| Formula | Symmetry | Theory | Result |
|---|---|---|---|
| TaNiGe | Pnma | r²SCAN | cell volume V 167.9 Å³; number of formula units Z 4 |
| orthorhombic NiSnTe₃ | Pnma, orthorhombic | r²SCAN+rVV10 | cell volume V (20 atoms) 521.6 Å³ |
| La4CuPtO8 | Cmmm | GGA-PBEsol | cell volume V (Z = 2) 401.2 Å³ |
| trigonal BCd₂ | P3̄m1, trigonal | r²SCAN | cell volume V (6 atoms) 97.28 Å³; volume per atom 16.21 Å³ |
| SnCN2 | P63/mmc | DFT-LDA | cell volume V 123.9 Å³; number of formula units Z 2 |
| monoclinic MgNdO₆SiY | P2₁, monoclinic | r²SCAN | cell volume V 212.0 Å³; number of formula units Z 2 |
| Ge2Si5As5 | P2/m | r²SCAN0 | cell volume V 1173 Å³; number of atoms in the cell 48 |
| monoclinic Ag₆ScZr | C2/m, monoclinic | r²SCAN | cell volume V (16 atoms) 291.8 Å³; volume per atom 18.24 Å³ |
| monoclinic AsBrSr | P2₁/m, monoclinic | r²SCAN+rVV10 | cell volume V 161.0 Å³; number of atoms in the cell 6 |
| Sc2RuCo | Fm-3m | PET-OMat-S (machine-learned potential) | cell volume V (16 atoms) 254.2 Å³ |
| cubic Ga₁₂Th | Fm3̄m, cubic | r²SCAN+SOC | cell volume V 1144 Å³; number of formula units Z 4; volume per atom 22.00 Å³ |
| monoclinic lithium tetrachlorogallate | C2/m, monoclinic | PET-OMAD-S+D3(BJ) (machine-learned potential) | cell volume V (Z = 2) 237.1 Å³ |